| crystal | space group | system | method | result |
|---|---|---|---|---|
| titanium carbide Ti$_{3}$C | Immm | - | PBEsol+DMFT | Sommerfeld constant 11.008 mJ/(mol K²) |
| zirconium iridium silicide ZrIr$_{6}$Si$_{4}$ | P$\bar{6}$m2 | - | DFT-r2SCAN | E above hull 17 meV per atom; atomisation energy per atom 6.93 eV/atom; N(E$_{F}$) 0.45 per eV per atom; unrenormalized Sommerfeld coefficient γ$_{0}$ 11.8 mJ/(mol K²); calculated density 14.22 g/cm³; energy of formation including the spin-orbit interaction -0.803 eV/atom |
| Li5Zn2Ni3In5O15 | Cmcm | - | harmonic phonons (r2SCAN, with PBEsol+U's Born charges) | vibrational contribution to the entropy at 298 K using the r²SCAN functional 630 J/(mol K); C$_{V}$(298 K) from r2SCAN harmonic phonons 612 J/(mol K); largest vibrational wavenumber at the Brillouin-zone centre (r2SCAN, LO shift omitted) 608 cm^-1; r²SCAN minimum phonon frequency (negative if imaginary, otherwise set to 0) 0 cm^-1; r2SCAN frequency of the lowest optical mode at Γ (negative values denote imaginary frequencies) 33 cm^-1; mode-averaged phonon frequency ω$_{avg}$ from the r2SCAN meta-GGA 308 cm^-1 |
| Ca$_{2}$Rh$_{3}$Zn intermetallic | R$\bar{3}$m | - | PBEsol+DMFT | Sommerfeld constant 9.402 mJ/(mol K²) |
| TaW$_{5}$Mo$_{4}$ intermetallic | P4/mmm | - | PBEsol+DMFT | Sommerfeld constant 11.24 mJ/(mol K²) |
| V4AlC3 MAX phase | P63/mmc | - | r2SCAN+DMFT at 600 K with a fixed double counting | magnetic-ion share of the DMFT DOS at the gap edge where that share is smaller (0 if gapless or if a wide band sets the gap) 0.00 %; electronic heat capacity coefficient by DMFT 8.16 mJ/(mol K²) |
| Hf$_{6}$NiGa$_{2}$ intermetallic | P$\bar{6}$2m | -1.5% [0001] uniaxial strain | PBEsol+DMFT | Sommerfeld constant 22.995 mJ/(mol K²) |
| cobalt titanium telluride CoTiTe$_{4}$ | P2/m | - | r2SCAN+rVV10 | E above hull 95 meV per atom; atomisation energy per atom 3.74 eV/atom; N(E$_{F}$) 0.42 per eV per atom; unrenormalized Sommerfeld coefficient γ$_{0}$ 6.00 mJ/(mol K²); calculated density 6.73 g/cm³; energy of formation including the spin-orbit interaction -0.418 eV/atom |